Computed values

| Formula | Symmetry | Case | Theory | Remark | Result |
|---|---|---|---|---|---|
| RhCaN | P4/mmm | C at the N position (C_N), on 1 of 8 sublattice sites | PBEsol+DMFT | - | largest screened d-shell local moment in the paramagnetic phase 0.107 μ_B; highest instantaneous on-site magnetic moment of the d electrons 1.241 μ_B |
| A15 Ti3Hg | Pm-3n | - | r²SCAN | - | shear elastic modulus 77.0 GPa; E-modulus 191 GPa; Poisson's ratio (μ) 0.24; calculated density 8.25 g cm⁻³; inverse volume compressibility 122 GPa; universal anisotropic index 0.08 |
| CePaN2Te | I4mm | - | r²SCAN | - | m*_DOS (electrons) 0.56 mₑ; 300 K effective density of conduction-band states NC 1.1e+19 cm^-3; energy distance to the next-lowest conduction band with the same spin orientation 0.26 eV; energy offset to the CBM of the other spin channel 0.10 eV; effective hole mass 33 mₑ; effective hole mass for density of states calculations 25 mₑ |
| CIPS (InCuP2S6) | - | - | r2SCAN+rVV10 and r2SCAN | - | wavenumber of the most intense infrared band 574 cm^-1; absolute infrared intensity of the most intense band 471 km/mol; infrared intensity sum 2805 km/mol; highest polar longitudinal optical phonon frequency 598 cm^-1 |
| V5Pr4Si4O22 | P-1 | - | r2SCAN+U | - | elastic tensor component C11 271 GPa; elastic tensor component C12 119 GPa; elastic tensor component C13 93.4 GPa; elastic tensor component C22 251 GPa; elastic tensor component C23 118 GPa; elastic tensor component C33 318 GPa |
| Tl2RuBr6 | C2/m | - | r2SCAN+rVV10 | - | Ru spin moment magnitude (with SOC) 1.32 μ_B |
| Zr5NiRu4 | P4/mmm | - | r²SCAN | - | Ni-site Vzz 3.73 ×10²¹ V/m²; nickel electric field gradient (EFG) asymmetry parameter 0.00; magnitude of e²qQ/h at the Ni site 14.6 MHz; highest ν_NQR(Ni) 7.30 MHz |
| K2NaFeF6 | Fm-3m | - | r2SCAN+U and HSE06 | has imaginary modes | clamped-ion dielectric permittivity ε(∞) 2.06; optical refractive index 1.44; birefringence δ 0.000; below-gap reflectance 0.032; clamped-ion polarisability 8.88 Å³ per formula unit; highest polar longitudinal optical phonon frequency 569 cm^-1 |
| bilayer with antimonene on top of BiClTe | - | - | r2SCAN+rVV10 | - | adhesion energy 11.38 meV Å⁻²; interlayer separation 3.76 Å |
| Cu2Pd5Ca2Ge | P4/mbm | - | r²SCAN | - | L* value 79; a* value 1; color parameter b* 2; metric chroma C*ab 3 |
| Fd-3m Ge(111)/Fm-3m Be2C(111) interface | - | - | r2SCAN+rVV10 | - | work of separation 0.932 J/m²; shortest interatomic distance across the interface 2.23 Å; interface dipole (ID) 1.49 eV |
| zinc-blende InP | F-43m | Se–S defect pair (Se_P–S_P) | r²SCAN | - | pair binding energy (positive means attraction) for (S_P-Se_P)²⁺ formed from S_P¹⁺ + Se_P¹⁺ -0.28 eV |